Formula & Space group & Case & Method & Computed E_g bowing factor [eV] \\
\hline
Mg(TaxBi1−x)2O6 (x = 0.107) & P42/mnm & chemically disordered alloy & HSE06 & 0.96 \\